First-principles data

r²SCAN+rVV10 shifted to the HSE06 gap gives orthorhombic CsAgUSe3 (space group No. 63) a computed energy difference ΔE (absorption onset minus band gap) of 0.34 eV, a direct absorption edge (α = 10 μm⁻¹) of 2.57 eV, a direct optical absorption coefficient α at λ = 589 nm of 0.028 per μm and an ideal solar cell efficiency for a 0.5 μm thick absorber with direct absorption only of 14.7 %. DFT-r2SCAN gives YCuSe2 (space group Pnma) a formation energy of -1.42 eV per atom. DFT-r2SCAN gives monoclinic ordered In0.6Al0.2Ga0.2P0.4As0.6 (space group No. 6) (uniaxial [001] strain of -1.6%) a harmonic mean of the directional hole effective masses of 0.172 mₑ, a strain energy of 2.289 meV per atom and a σ_uniaxial (tensile > 0) of -1.841 GPa. r²SCAN + SOC gives tetragonal In2GeTe (space group No. 122) (remark: The undoped crystal's own electrons and holes change the coefficient by 10 μV/K or more up to 10¹⁸ per cm³ at 300 K, up to 10¹⁹ at 600 K and up to 10¹⁹ at 900 K, and the second set's often at heavier doping and lower temperature too. Those values, of which some even have their sign reversed, hang on the gap, and on giving electrons and holes the same relaxation time. r2SCAN usually makes a gap too narrow. HSE06 gives these bands a gap of 0.36 eV) a Seebeck coefficient S of the undoped material at 300 K of -165 uV/K, a Seebeck coefficient S of the undoped material at 600 K of -106 uV/K and a Seebeck coefficient S of the undoped material at 900 K of -86 uV/K. HISS predicts that orthorhombic LaPtNi3Pd (space group No. 74) has a mean density of states in a window of roughly ±0.4 eV centred on EF of 0.550 states/eV per atom. r²SCAN+rVV10 shifted to the HSE06 gap gives orthorhombic Cs2PdICl3 (space group No. 38) a refractive index na at 589 nm of 1.67, a refractive index along the b axis at 589 nm of 1.88 and a n (E ∥ c, λ = 589 nm) of 1.98. DFT-r2SCAN predicts that orthorhombic Hf4GaC2 (space group No. 63) has a formation energy of -0.83 eV per atom. DFT-HSE06 gives wurtzite zinc selenide (space group No. 186) (uniaxial [11-20] strain of +3%) a computed Eg (direct) of 2.264 eV, a harmonic mean of the directional hole effective masses of 0.369 mₑ, a strain energy of 4.790 meV per atom and a σ_uniaxial (tensile > 0) of 2.184 GPa. Experimentally, unstrained ZnSe (wurtzite, P63mc) has a band gap of 2.8 eV (0 K, direct). Experimentally, unstrained ZnSe (zincblende, F-43m) has a hole mass of 0.6 m_e (300 K). rev-vdW-DF2 predicts that Cl (space group Cmce) (+2.25% uniaxial strain along [100]) has a harmonic mean of the directional hole effective masses of 3.283 mₑ, a strain energy of 0.345 meV per atom and a σ_uniaxial (tensile > 0) of 0.319 GPa. DFT-PBEsol gives tetragonal CoAu3 (space group No. 139) (remark: not the ground state) a mass per unit volume of 17.35 g cm⁻³, a mean nearest-neighbour (NN) spacing of 2.791 Å, a lattice parameter a of 3.993 Å, a c of 7.799 Å and an average Au-site bond length (12 nearest neighbors) of 2.802 Å. DFT-r2SCAN predicts that B on Ge's site next to C on Ge's site in diamond-cubic Ge (space group Fd-3m) has an Eb (B_Ge′ + C_Ge^× -> (B_Ge-C_Ge)′, isolated defects minus complex) of -0.42 eV. DFT-HSE06 predicts that orthorhombic Ba2ScInSe5 (space group No. 36) has a computed Eg^dir of 2.19 eV, a bandgap calculated with spin–orbit coupling (SOC) of 2.06 eV and a computed lowest direct bandgap including spin-orbit interaction of 2.06 eV. r²SCAN+rVV10 predicts that trigonal NaMgNpCl6 (space group No. 163) has a modulus of the Np atomic spin moment with SO coupling of 3.55 Bohr magnetons and a net μ_spin (SOC) of 3.87 μB per formula unit. DFT-r2SCAN gives hexagonal PbAs2O6 (space group No. 193) an energy offset between the first and second valence bands of 1.11 eV. r²SCAN+rVV10 gives OsBr4 (space group Pbca) a shortest Os–Br bond length of 2.38 Å. DFT-r2SCAN gives Fe4Ni5Zn (space group Pmmm) (remark: the magnetic order is undecided) a net magnetic moment μ of 1.45 μB/atom. r²SCAN+rVV10 gives Mo(O2)F5 (space group Immm) an E_hull of 210 meV per atom, an E_coh per atom of 3.99 eV per atom and a mass per unit volume of 3.07 g cm⁻³. DFT-r2SCAN gives orthorhombic Y5Ag2Ga2 (space group No. 64) a partial DOS of Y 4d states at EF per eV and Y atom of 0.93, a partial DOS of Ag 4d states at EF per eV and Ag atom of 0.049, a partial DOS of Ga 4s states at EF per eV and Ga atom of 0.016 and a partial DOS of Ga 4p states at EF per eV and Ga atom of 0.36. r²SCAN+rVV10 predicts that Pb3O2(SO4) (space group Cmcm) has a Vzz(S) of 1.97 ×10²¹ V/m², an EFG asymmetry parameter η at the S site of 0.94, an absolute value of eQV_zz/h at the sulfur nucleus of 3.30 MHz and a highest pure quadrupole resonance frequency of sulfur of 1.88 MHz. DFT-r2SCAN gives Mg2SnGeN4 (space group Pmn21) an energy offset between the first and second valence bands of 0.02 eV. r²SCAN+rVV10 with HSE06 band edges gives a Tl vacancy in monoclinic Rb3Tl2I5 (space group No. 12) (in the growth environment that most promotes this defect) (remark: further charges may be stable) a formation energy with the Fermi level at midgap of 0.47 eV. DFT-HSE06 gives monoclinic Na2NpSnS4 (space group No. 10) a computed Eg^dir of 1.28 eV. DFT-r2SCAN gives rhombohedral AgAu8Zn6 (space group No. 148) an absorption cross section per unit volume of a small sphere in water from 400 to 700 nm of 18 μm²/μm³ and an absorption cross section per unit volume of a small sphere in water from 700 to 1350 nm of 2.3 μm²/μm³. r²SCAN with HSE06 band edges gives the CuZn/c-BN(001) contact (remark: this method failed its lab check) a ΦBn of 2.81 eV and a ΦBp of 2.97 eV. r²SCAN+rVV10 gives the (011) facet of triclinic ZnSb2F12 (zinc hexafluoroantimonate) (space group No. 2) (outermost layer F, subsurface F and F, from the bulk band edges) a surface ionization energy of 11.47 eV. DFT-r2SCAN gives Li6HfTi2N6 (space group P-3) a shortest Li–N bond length of 1.97 Å, a shortest Ti–N bond length of 1.98 Å and a shortest Hf–N bond length of 2.19 Å. r²SCAN+rVV10 predicts that cubic Y2CuTe4 (space group No. 227) has a shortest Cu–Te bond length of 2.58 Å and a shortest Y–Te bond length of 3.06 Å. DFT-r2SCAN gives orthorhombic K2CuF4 (potassium tetrafluorocuprate(II)) (space group No. 64) an avg. on-site spring constant k of K of 42 N/m, an avg. on-site spring constant k of Cu of 254 N/m and an avg. on-site spring constant k of F of 83 N/m. DFT-r2SCAN predicts that Ba2MgIr2Ga (space group Ibam) has an average Bader volume of Ba of 29.2 Å^3, an average Bader volume of Mg of 6.4 Å^3, an average Bader volume of Ir of 36.1 Å^3 and an average Bader volume of Ga of 14.6 Å^3. DFT-r2SCAN gives orthorhombic BaAmO3 (barium americate) (space group No. 74) a formation energy of -3.08 eV per atom. Measurements on BaAmO3 (Pm-3m) find a formation enthalpy of -1544.6 kJ/mol (298.15 K). DFT-r2SCAN gives tetragonal Pd8In2Se (space group No. 123) a square root of the c-axis mean-square displacement (MSD) of Pd at 298 K of 0.085 Å, a root-mean-square displacement of palladium perpendicular to the c axis at 298 K of 0.084 Å, a square root of the c-axis mean-square displacement (MSD) of In at 298 K of 0.080 Å, a root-mean-square displacement of indium perpendicular to the c axis at 298 K of 0.081 Å, a square root of the c-axis mean-square displacement (MSD) of Se at 298 K of 0.077 Å and a root-mean-square displacement of selenium perpendicular to the c axis at 298 K of 0.081 Å. DFT-r2SCAN predicts that rhombohedral AgCrSe2 (silver chromium diselenide) (space group No. 160) has a Vzz(Ag) of -9.87 ×10²¹ V/m², an EFG asymmetry parameter η at the Ag site of 0.00, a Vzz(Cr) of 1.00 ×10²¹ V/m², an EFG asymmetry parameter η at the Cr site of 0.00, an absolute value of eQV_zz/h at the chromium nucleus of 3.64 MHz and a highest pure quadrupole resonance frequency of chromium of 1.82 MHz.